1. Mg2HfNb3N6 (C2/m): DFT-r2SCAN mean Bader charge (Mg) 1.73 e, mean Bader charge (Hf) 2.28 e, mean Bader charge (Nb) 1.92 e, mean Bader charge (N) -1.91 e
2. orthorhombic Co2Ni2AsP (Imma, No. 74): DFT-r2SCAN density 8.155 g/cm³, mean distance to the nearest neighbour 2.200 Å, lattice constant a 4.948 Å, lattice constant b 4.980 Å, lattice constant c 11.28 Å, mean distance from P to its 5 nearest neighbours 2.197 Å
3. trigonal BaMgCu2P2 (P-3m1, No. 164), +1% biaxial strain in the (11-20) plane: PET-MAD-S 1.6 (machine-learned potential) (remark: without LO-TO splitting) highest zone-center phonon 267 cm⁻¹
4. triclinic PtSi3P2 (P1, No. 1): DFT-HSE06 least vertical distance from the electrons' band to the next, near its edge, in HSE06, up to 5 eV 0.72 eV
5. Th4GeAs3 (Pm-3m): DFT-r2SCAN plasma energy in r2SCAN 4.40 eV, resistivity at 300 K of a square wire 8 nm wide in r2SCAN 30.4 μΩ cm, phonon-limited resistivity at 77 K by Ziman's formula 3.37 μΩ cm, Drude lifetime of the electrons at 300 K in r2SCAN 13.7 fs, rise of the phonon-limited resistivity with temperature at 300 K in r2SCAN 0.352 % per K, ratio of the highest to the lowest resistivity by direction in r2SCAN 1.00
6. cubic Ba4Bi3FeO12 (Im-3m, No. 229): r2SCAN+U shear modulus 72.9 GPa, Young's modulus 184 GPa, Poisson ratio 0.26, density 7.67 g/cm³, hydrostatic bulk modulus 129 GPa, universal anisotropy index 0.01
7. hexagonal KNpO2(CO3) (P63/mmc, No. 194): DFT-r2SCAN electron density of states mass 25 m_e, effective density of conduction states at 300 K 3.1e+21 per cm³, distance to the next conduction band of its spin 0.00 eV, hole density of states mass 32 m_e, effective density of valence states at 300 K 4.5e+21 per cm³, distance to the next valence band of its spin 0.00 eV
8. SrIn2O4(001) on AgScO2(01-12): r2SCAN+rVV10 work of separation 1.23 J/m², shortest distance across 2.06 Å, interface dipole -0.0696 eV
9. AgGa(S0.625Se0.375)2 (I-42d, No. 122), substitutionally disordered alloy: DFT-r2SCAN mean nearest neighbour distances (Ag–S) 2.56 Å, mean nearest neighbour distances (Ag–Se) 2.66 Å, mean nearest neighbour distances (Ga–S) 2.30 Å, mean nearest neighbour distances (Ga–Se) 2.40 Å
10. triclinic C16H22CdN4O8 (P-1, No. 2): r2SCAN+rVV10 calculated least direct gap 2.42 eV
11. Fr2AgAlI6 (Fm-3m): r2SCAN+rVV10 electron effective mass 0.16 electron masses
12. tetragonal CH4N2S (P-421m, No. 113): rVV10 calculated smallest direct gap 3.717 eV
13. monoclinic Eu2Os3B5 (C2, No. 5): DFT-r2SCAN magnetic moment 0.00 μB per atom
14. rhombohedral Ta2AlC (R3m, No. 160), on the lattice of Ta2InC: DFT-PBEsol (remark: without LO-TO splitting) highest zone-center phonon 634 cm⁻¹
15. monoclinic BaSrSiSe4 (P21/m, No. 11): r2SCAN+rVV10 (remark: has imaginary modes) most imaginary phonon frequency -18 cm-1, highest phonon frequency 460 cm-1, highest longitudinal phonon frequency at gamma 460 cm-1
16. hexagonal TmV6Sn6 (P6/mmm, No. 191): DFT-r2SCAN reflectance (450 nm) 42 %, reflectance (550 nm) 45 %, reflectance (633 nm) 47 %, reflectance (650 nm) 48 %
17. Ba6Ni7F26 (Immm): r2SCAN+U and HSE06 strongest infrared line 423 cm-1, strongest infrared line's intensity 1110 km/mol, total infrared intensity 8373 km/mol, highest polar longitudinal frequency 512 cm-1
18. triclinic CuC10N2H6Br6 (P-1, No. 2): r2SCAN+rVV10 electron effective mass 23.00 electron masses
19. Rb2LiCuMg2Te4 (C222): r2SCAN+rVV10 formation energy -1.04 eV per atom
20. orthorhombic TaNb2O7F (Cmmm, No. 65): DFT-r2SCAN energy above hull 9 meV/atom, cohesive energy 6.80 eV/atom, density 6.22 g/cm³, formation energy with spin-orbit coupling -3.022 eV/atom
21. HgCdS2 (Pmn21): r2SCAN + spin-orbit coupling (remark: The undoped crystal's own electrons and holes change the coefficient by 10 μV/K or more up to 10¹⁸ per cm³ at 600 K and up to 10¹⁹ at 900 K, and the second set's often at heavier doping and lower temperature too. Those values, of which some even have their sign reversed, hang on the gap, and on giving electrons and holes the same relaxation time. r2SCAN usually makes a gap too narrow. HSE06 gives these bands a gap of 1.25 eV) undoped Seebeck coefficient (600 K) -440 μV/K, undoped Seebeck coefficient (900 K) -289 μV/K
22. crystalline Mo3AlN4 on amorphous Al2O3: r2SCAN with HSE06 band edges (remark: a learned potential made the glass; doubtful) hole barrier 5.047 eV
23. LaTaON2 (Fmmm), holes: HSE06 + spin-orbit coupling Seebeck coefficient at 300 K (doping 1e+18 per cm³) 637 μV/K, Seebeck coefficient at 300 K (doping 1e+19 per cm³) 439 μV/K, Seebeck coefficient at 300 K (doping 1e+20 per cm³) 242 μV/K, Seebeck coefficient at 300 K (doping 1e+21 per cm³) 70 μV/K
24. monoclinic NaBi5Nb4O18 (Cm, No. 8): DFT-r2SCAN energy above hull 0.0 meV/atom, cohesive energy 5.40 eV/atom, density 7.54 g/cm³, formation energy with spin-orbit coupling -2.125 eV/atom
25. monoclinic Ca2H3B5O11 (C2, No. 5): DFT-r2SCAN energy above hull 5 meV/atom, cohesive energy 5.99 eV/atom, density 2.69 g/cm³; vs observed: Ca2H3B5O11 (tyretskite, P-1): density 2.59 g/cm³ (from cell, X-ray)
26. orthorhombic Ca2NiIrSb2 (Ibam, No. 72): DFT-r2SCAN states at the Fermi level 0.43 per eV per atom
27. Zr2MnIr (P4/mmm): DFT-r2SCAN resistivity times mean free path along worst axis 9.36 ×10⁻¹⁶ Ω m², spin polarisation of current 26 %
28. 2H-NbSe2 (P63/mmc, No. 194), +4.5% biaxial strain in the (0001) plane: r2SCAN+D3(BJ) strain normal to the (0001) plane -2.295 %
29. Sc2Ru2Al (Immm): DFT-r2SCAN states at the Fermi level 0.63 per eV per atom
30. rhombohedral BaPtCu2 (R3m, No. 160): DFT-r2SCAN absorption of a small sphere in water (400 to 700 nm) 20 μm²/μm³, absorption of a small sphere in water (700 to 1350 nm) 7.3 μm²/μm³
31. orthorhombic Sc2PdPt2Zn (Ibam, No. 72): DFT-r2SCAN resistivity times mean free path along worst axis 30.1 ×10⁻¹⁶ Ω m²
32. monoclinic MgMn4Ta4Nb4O24 (P2, No. 3): DFT-HSE06 sizes of the largest moments within atomic spheres (Mn) 4.23 μB, sizes of the largest moments within atomic spheres (Nb) 0.35 μB